First-principles data

## BaSiSr (space group #216)
r²SCAN shifted to the HSE06 gap results
direct-transition absorption coefficient α(589 nm): 25 per μm
ideal solar cell efficiency η (thickness L = 0.5 μm, direct absorption): 16.8 %

## CsNaSeF6 (space group P312), +2% biaxial strain in the (0001) plane
r²SCAN results
strain energy per atom: 1.863 meV atom⁻¹
direction-averaged in-plane stress σ_ip (positive for tension): 0.727 GPa

## BiKO2 (space group #15)
r²SCAN results
total magnetic moment per atom: 0.00 μB/atom

## IrTi/a-SiO2 interface
r²SCAN with HSE06 band edges results
remark: a learned potential made the glass; doubtful
p-type Schottky barrier: 5.22 eV

## Ba2CuP3Zn2 (space group #194)
HSE06 results
calculated E_gap: 0.52 eV

## F12Rb4TlZn3 (space group #229)
HSE06 results
magnitude of the largest Tl magnetic moment within atomic spheres: 0.23 μ_B

## Bi4CuLa2 (space group #115)
r²SCAN+rVV10 results
C11: 110 GPa
C12: 55.2 GPa
C13: 36.2 GPa
C33: 83.2 GPa
C44: 29.0 GPa
C66: 51.1 GPa

## CsMnO12P4 (space group #4)
r²SCAN+U and HSE06 results
C11: 67.3 GPa
C12: 20.8 GPa
C13: 29.4 GPa
C22: 80.4 GPa
C23: 14.8 GPa
C33: 52.5 GPa

## palladium dioxide (PdO2) (space group #164)
LDA+U results
minimum optical phonon frequency ω_min at the Γ point (imaginary modes negative): 514.8 1/cm

## GdWO4Br (space group P-1)
r²SCAN results
electron effective mass at 14° from the c axis: 2.1 mₑ
m_e* at 6° from a: 3.5 mₑ
effective electron mass at 7° to the b* axis: 5.7 mₑ

## gamma-bismuth triborate
r²SCAN results
energy above hull (E_hull): 0.0 meV atom⁻¹
E_coh: 6.09 eV per atom
density: 6.17 g/cc
DFT+SOC formation energy: -2.252 eV per atom
observed: BiB3O6 (α, C2): density 5.033 g/cm³ (single crystal)

## AuLa3Rh8 (space group #166)
r²SCAN results
worst-axis ρ_0λ: 33.3 ×10⁻¹⁶ Ω m²

## Al3BGaP5 (space group #160)
HSE06 results
remark: doubtful: it includes the strain energy of another functional's geometry
ΔE_f: -0.45 eV per atom

## CoI6Pb2 (space group #12)
r²SCAN+rVV10 results
highest spin moment of any atom: 2.561 μ_B

## glassy Si0.458C0.153N0.389:H (28 at.% H, 2.725 g/cm3)
r²SCAN+rVV10 results
remark: a learned potential made the glass; this method failed its lab check; its conductivities tend to be low
Allen-Feldman thermal conductivity at 600 K: 1.43 W/(m·K)

## Rh3V (space group #221), ε_[111] = +1.5%, uniaxial
HSE06 results
minimum optical phonon frequency ω_min at the Γ point (imaginary modes negative): 91.81 1/cm

## L12 MnPt3 (space group #221)
r²SCAN results
modulus of elasticity in shear: 93 GPa
E: 246 GPa

## Ti2FeRu4RhB2 (space group P2/m)
r²SCAN results
density of states at the Fermi energy: 0.38 per eV per atom

## CdHgGe2P3As (space group P1)
MS-B86bl results
calculated min. direct gap: 0.416 eV

## I4/mmm In(101) on Pm-3m TiRe(111)
r²SCAN+rVV10 results
interface separation energy: 3.22 J/m2
smallest cross-interface atomic separation: 2.82 Å
Φ(film) − Φ(substrate): -0.414 eV

## orthorhombic perovskite O3SrTc (space group #62)
r²SCAN and HSE06 results
low-frequency dielectric constant: 22.1

## NbS2F2 (space group P-1), at 300 K
r²SCAN+rVV10 results
50% quantile of the κ_L-weighted phonon frequency distribution: 58 1/cm
90% quantile of the κ_L-weighted phonon frequency distribution: 128 1/cm

## GaSrTe4Y (space group #11)
r²SCAN results
volume per atom: 37.0 Å³ per atom

## CoFeSi(10-10) (space group #189), 5.1 Å thick film
r²SCAN+SOC results
remark: doubtful
workfunction: 4.44 eV

## GeIrMnTi (space group #216)
r²SCAN results
Ti-projected mean phonon frequency: 271 1/cm
Mn-projected mean phonon frequency: 235 1/cm
Ir-projected mean phonon frequency: 139 1/cm
Ge-projected mean phonon frequency: 194 1/cm

## Al3Sr (space group #194)
r²SCAN results
average QTAIM atomic volume of Sr: 19.5 Å3
average QTAIM atomic volume of Al: 22.8 Å3

## AgAlHg2Te4 (space group #121), 300 K
r²SCAN+rVV10 results
phonon frequency at 50% of cumulative κ_lat (grain size 100 nm): 25 1/cm
phonon frequency at 90% of cumulative κ_lat (grain size 100 nm): 73 1/cm

## Au15In2Sr2 (space group #166)
r²SCAN results
nearest-neighbour Au–Au distance: 2.77 Å
nearest-neighbour In–In distance: 2.87 Å
Sr–Au nearest-neighbor distance: 3.34 Å

## Mg2NiO6W (space group #14)
r²SCAN+U shifted to the HSE06 gap results
long-wavelength refractive index: 2.16
electronic contribution to the dielectric constant: 4.66
index of refraction n for 589 nm light: 2.24
long-wavelength birefringence: 0.061
double refraction for 589 nm light: 0.073
V_d: 19

## α-Al2O3 (space group R-3c), O vacancy
HSE06 results
remark: further charges may be stable
FWHM at 300 K of the luminescence from hole capture by a centre of charge 0: 0.86 eV

## Sc2Ru3Ga (space group R-3m)
r²SCAN results
ΔE_f: -0.49 eV per atom

## barium orthotitanate (Ba2TiO4) (space group #14), nitrogen substitutional on oxygen, Wyck. 4e, frac. coords 0.28 0.01 0.57, defect's lowest-energy growth limit
r²SCAN with HSE06 band edges results
remark: further charges may be stable
defect formation energy of the +3 charge state for E_F at the valence band edge: -3.19 eV
defect formation energy of the +2 charge state for E_F at the valence band edge: -1.93 eV
defect formation energy of the 0 charge state for E_F at the valence band edge: 1.92 eV
defect formation energy of the -1 charge state for E_F at the valence band edge: 4.46 eV